HSE06 gives orthorhombic Sr3Sn2O7 [Cmcm] a net moment per formula unit of 0.00 μB.
r2SCAN predicts that Mn5S8 [P-3m1] has a total spin moment of 13.0 μB/formula unit.
r2SCAN+U+rVV10 predicts that monoclinic K3VCl7 [Cm] has a total magnetic moment of 1.00 μB per formula unit.
r2SCAN+D4 gives trigonal Al2GeS4 [P-3m1] a net magnetic moment of 0.00 μB per formula unit.
r2SCAN+U predicts that Ta3Mo(PO4)6 [R3] has a net magnetic moment of 3.00 μB per formula unit.
HSE06 predicts that cubic Mn6GeSi [Pm-3] (remark: doubtful: the result may owe much to the strain of another method's geometry; another spin order may be lower) has a magnetic moment of 21.26 μB per formula unit.
r2SCAN predicts that trigonal AlTi4N5 [P3m1] has a total spin moment of 0.00 μB per formula unit.
r2SCAN gives tetragonal RbZr2N3 [I4/mmm] a magnetic moment per formula unit of 0.00 μB.
r2SCAN+rVV10 predicts that monoclinic TbBiTe3 [C2/m] (remark: 4f moments left out) has a total magnetic moment of 0.00 μB/formula unit.
r2SCAN predicts that monoclinic Ir2As3Te [P21] has a magnetic moment per formula unit of 0.00 μB.
r2SCAN predicts that rammelsbergite (NiAs2) [Pnnm] has a total magnetic moment per formula unit of 0.00 Bohr magnetons.
PBE predicts that L12 Fe3Al [Pm-3m] has a total magnetic moment per formula unit of 6.89 Bohr magnetons.